Computed values

| Formula | Symmetry | System | Functional | Remark | Result |
|---|---|---|---|---|---|
| Ga3C | P6/mmm | - | r2SCAN meta-GGA | - | ρ_calc 5.74 g/cm3; energy relative to competing phases 257 meV atom⁻¹; atomisation energy per atom 3.78 eV atom⁻¹; DOS at EF 0.33 per eV per atom |
| CuInSiTe4 | I-4 | - | r²SCAN + spin-orbit coupling | - | spin-orbit split-off energy 0.58 eV; valence-band spin-splitting energy 0.00 meV; coefficient α of the SOC-induced valence-band spin splitting 0.07 eV Å; SOC-induced conduction-band spin splitting 5 meV |
| LiH2AsO4 | Pna2_1 | electrons as charge carriers | HSE06 + spin-orbit coupling | - | (S²σ/τ)_max at room temperature 3.1 ×10¹⁰ W/(m K² s); (S²σ/τ)_max at T = 600 K 8.6 ×10¹⁰ W/(m K² s); (S²σ/τ)_max at T = 900 K 16 ×10¹⁰ W/(m K² s) |
| Ag4CuAl5 | P4/mmm | on the lattice of Rh4CuAl5 | BLYP | - | density of states within about 0.2 eV of the Fermi energy 0.305 states/eV per atom |
| Sc2Te2O6ClF | Pm | - | r2SCAN meta-GGA | - | calculated direct gap Eg,dir 3.831 eV |
| Hf3Ir2Au3 | P-62m | Li-on-Au substitution (Li_{Au}), 1 in 9 | HSE06 hybrid DFT | doubtful | density of states within about 0.4 eV of the Fermi energy 0.362 states/eV per atom |
| K3Zn2MnF9 | P4/mmm | - | r²SCAN+U | - | unsigned quadrupole coupling constant (QCC) of Mn 23.2 MHz; max. NQR freq. (Mn) 6.96 MHz |
| Zr7TaN8 | P-6m2 | - | linear response in r²SCAN | - | EPC constant λ 0.54 |
| MgCd2HgSe4 | I-42m | +2.4% biaxial strain in the (001) plane | PET-MAD-S 1.6 (machine-learned potential) | - | lowest q = 0 optical phonon frequency ν_opt (minus sign if imaginary) 35.99 cm-1 |
| BaGa2SiS6 | P1 | electrons as charge carriers | HSE06 + spin-orbit coupling | - | highest power factor normalised by the relaxation time at room temperature with a Seebeck coefficient of magnitude no less than 100 microvolts per K 3.2 ×10¹⁰ W/(m K² s); highest power factor normalised by the relaxation time at 600 K with a Seebeck coefficient of magnitude no less than 100 microvolts per K 18 ×10¹⁰ W/(m K² s) |
| Mg3Rh2PtZn3 | P-62m | - | r2SCAN meta-GGA | - | worst-axis ρ0λ 16.2 ×10⁻¹⁶ Ω m² |
| C10H8Br2CdN2 | Pban | - | r²SCAN+rVV10 | - | electron effective mass 5.50 mₑ |
| MgSi0.5Ge0.5P2 | I-42d | randomly substituted solid solution | HSE06 hybrid DFT | - | calculated band gap including spin-orbit coupling 2.04 eV; calculated bowing constant of the band gap 0.06 eV |
| V2Mo3Al | C2/m | - | r2SCAN meta-GGA | - | principal component of the electric field gradient at the aluminum site 0.76 ×10²¹ V/m²; EFG asymmetry parameter η at the Al site 0.29; unsigned quadrupole coupling constant (QCC) of Al 2.70 MHz; max. NQR freq. (Al) 0.796 MHz |
| Na2CdZn3AlGaS8 | P1 | - | r2SCAN meta-GGA | - | lowest q = 0 optical phonon frequency ν_opt (minus sign if imaginary) 56.08 cm-1; relative permittivity εr (electronic contribution, averaged over directions) 4.662; long-wavelength refractive index n∞ averaged over polarisation directions 2.159 |
| CsK3Zn2H8 | P-3m1 | - | r2SCAN meta-GGA | - | unsigned quadrupole coupling constant (QCC) of Zn 0.487 MHz; max. NQR freq. (Zn) 0.146 MHz |
| Ir5PdAl6 | Cmmm | - | r2SCAN meta-GGA | - | C11 392 GPa; C12 129 GPa; C13 177 GPa; C22 390 GPa; C23 178 GPa; C33 370 GPa |
| perovskite HoCrO3 | - | - | r²SCAN+U | - | nearest-neighbour bond length d(Cr–O) 1.98 Å; nearest-neighbour bond length d(Ho–O) 2.21 Å |
| chantalite (CaAl2SiO4(OH)4) | - | at 300 K | r2SCAN meta-GGA | - | 50% quantile of the κL-weighted phonon frequency distribution 91 cm-1 |
| MnIr4CuGa2 | P4/mmm | - | r²SCAN + spin-orbit coupling | - | Mn orbital moment for magnetization along the c axis 0.068 Bohr magnetons |
| In2Ra2O5 | Ima2 | dysprosium substituting for indium, Wyckoff site 4a, (x, y, z) = (0, 0, 0.5), atomic chemical potentials minimizing the defect formation energy | r²SCAN with HSE06 band edges | Its formation energy is below zero at every Fermi level, so either the crystal takes up this defect in bulk, or a competing phase that would limit it isn't listed | formation energy (charge +2, Fermi level at VBM) 0.52 eV; formation energy (charge +1, Fermi level at VBM) -0.47 eV; formation energy (charge 0, Fermi level at VBM) -0.34 eV |
| MnGeF6 | P2_1/c | - | r²SCAN+U | - | principal component of the electric field gradient at the manganese site -0.37 ×10²¹ V/m²; EFG asymmetry parameter η at the Mn site 0.43; unsigned quadrupole coupling constant (QCC) of Mn 2.95 MHz; max. NQR freq. (Mn) 0.856 MHz; principal component of the electric field gradient at the germanium site -0.189 ×10²¹ V/m²; EFG asymmetry parameter η at the Ge site 0.29 |
| dolomite-type BaTi(BO3)2 | - | Nb-on-Ti substitution (Nb_{Ti}) | r²SCAN with HSE06 band edges | further charges may be stable; The perfect crystal gains by a distortion that a defect or a carrier set off in another calculation, so it is probably unstable at 0 K, and these numbers are for the undistorted form | number of unpaired spins in charge state +1 0.00; number of unpaired spins in charge state 0 1 |
| Ti2NbSnN | Cmcm | - | r2SCAN meta-GGA | - | DOS at EF 0.58 per eV per atom |
| HfTaWMo | Pmmm | on the lattice of TiTaWMo | rSCAN | - | density of states within about 0.2 eV of the Fermi energy 1.075 states/eV per atom; average electron speed at the Fermi level 5.669 10⁵ m/s |
| Y2MnPt7P3 | I-4m2 | - | r2SCAN meta-GGA | - | modulus of the Mn atomic spin moment with SO coupling 4.31 Bohr magnetons |
| Sn4AsTe3 | P4/mmm | - | r²SCAN+rVV10 | - | nearest-neighbour bond length d(Sn–As) 2.84 Å; nearest-neighbour bond length d(Sn–Te) 3.08 Å |
| La2ScZn3Ga4 | P-4m2 | - | r2SCAN meta-GGA | - | modulus of elasticity in shear 43.2 GPa; Young's modulus 109 GPa; Poisson's ratio 0.26; ρ_calc 6.41 g/cm3; K 74.6 GPa; universal anisotropic index 0.16 |
| Ba2Pd2Sb | C2/c | - | r²SCAN+rVV10 | - | occupation n_5p per Sb atom 4.3; Sb 5p-band center vs. EF (occupied states) -2.52 eV |
| MgZn5O6 | P-3m1 | at 3 GPa | vdW-DF-cx | - | volume 9.6 Å³/atom |
| BeO(11-20) (P6_3mc)/YPtSb(110) (F-43m) heterojunction | - | - | r²SCAN+rVV10 with HSE06 band edges | - | valence-band edge of BeO above that of YPtSb -5.22 eV; conduction-band edge of BeO above that of YPtSb 3.73 eV |
| 8H-ZnS | P63mc | S on Zn's site, site 2b at 1/3 2/3 0.75 | r²SCAN with HSE06 band edges | - | (-/2-) thermodynamic transition level above the valence band edge 2.15 eV; (-/2-) thermodynamic transition level below the conduction band edge 1.24 eV |